Simulation summary

According to HSE06, barium sulfate in I4₁/amd has a theoretical E_gap of 7.74 eV.

At the HSE06 level, B₄Bi₂O₁₀Sr in P1̄ shows a theoretical E_gap of 4.98 eV.